Calculated properties

compound & symmetry & theory & remark & result \\
\hline
AlInN$_6$Sc$_4$ & C2/m, No. 12 & DFT (PBEsol) & - & unit cell volume 263.5 Å³; number of atoms in the cell 24 \\
BeCdHg$_3$S$_5$ & R3m, No. 160 & DFT-LDA & - & conventional cell volume (hexagonal axes, Z = 3) 671.6 Å³ \\
Ti$_3$Zn & Pmmn, No. 59 & r2SCAN meta-GGA & - & cell volume V (8 atoms) 129.7 Å³ \\
CaCoZn$_3$ & Cmcm, No. 63 & r2SCAN meta-GGA & - & unit cell volume (Z = 4) 339.0 Å³ \\
Bi$_4$S$_5$Te & P2$_1$/m, No. 11 & r2SCAN+rVV10 & - & unit cell volume 534.4 Å³; number of formula units Z 2; volume per atom 26.72 Å³ \\
TlFe(AsO4)2 & I-4m2 & r2SCAN+U & - & cell volume V (Z = 2) 286.1 Å³ \\
chalcopyrite AlCuSe$_2$ & - & r2SCAN meta-GGA & - & conventional cell volume (16 atoms) 345.8 Å³; volume per atom 21.61 Å³ \\
HgPb$_3$SnTe$_5$ & R3m, No. 160 & B3LYP & doubtful: it relaxed to a cell whose proportions differ from the given one's by over 8% & cell volume (hexagonal axes) 1167 Å³; number of formula units Z 3 \\
MnSi$_2$ & I4/mmm, No. 139 & DFT (PBEsol) & - & volume of the conventional unit cell 69.05 Å³; number of atoms in the cell 6 \\
WRuP2 & Pmn21 & DFT (PBEsol) & - & unit cell volume (Z = 2) 109.5 Å³ \\
As$_5$Cd$_6$K$_3$PRb$_3$ & P31m, No. 157 & r2SCAN meta-GGA & - & cell volume 551.5 Å³; number of atoms in the cell 18 \\
AsMn$_2$V & Fm$\bar{3}$m, No. 225 & DFT (PBE) & - & unit cell volume 187.5 Å³; number of formula units Z 4 \\